Calculated properties

DFT (r2SCAN) predicts that HgZn4STe4 (space group I-4) has a unit cell volume of 552.8 Å³ and a number of formula units Z of 2.

DFT (r2SCAN) predicts that Ca2CdAs2 (space group Cmc21) has a volume of the conventional unit cell of 509.6 Å³, a number of formula units Z of 4 and a volume per atom of 25.48 Å³.

SevenNet-0 (machine-learned potential) predicts that Al₂Ga₄N₅P (space group No. 156) has a volume of the unit cell (Z = 1) of 150.9 Å³.

HSE12s gives Sn₂In₇ (space group No. 162) a unit cell volume of 240.9 Å³ and a number of formula units Z of 1.

r²SCAN+rVV10 gives MoNbAgS₄ (space group No. 63) a cell volume V (Z = 8) of 1070 Å³ and a volume per atom of 19.11 Å³.

HISS predicts that Cd₃ScLuLa (space group No. 139) has a unit cell volume of 617.6 Å³ and a number of formula units Z of 4.

DFT (r2SCAN) gives Al₄Ta₃ (space group No. 71) a cell volume (Z = 2) of 228.4 Å³ and a volume per atom of 16.31 Å³.

DFT (PBEsol) gives ScY₃C₂Se₂ (space group No. 156) a cell volume of 149.6 Å³ and a number of atoms in the cell of 8.

DFT (PBEsol) predicts that PtMo (space group No. 38) has a unit cell volume of 179.6 Å³ and a number of formula units Z of 6.

DFT (PBEsol) gives SrMgTe2 (space group R-3m) a conventional cell volume (hexagonal axes) of 368.5 Å³ and a number of atoms in the cell of 12.

rev-vdW-DF2 gives CaBi2Te2S2 (space group R-3m) a cell volume V (hexagonal axes, Z = 6) of 1228 Å³ and a volume per atom of 29.24 Å³.

r²SCAN+rVV10 gives Nb₂PTe₂ (space group No. 194) a cell volume V of 224.5 Å³ and a number of atoms in the cell of 10.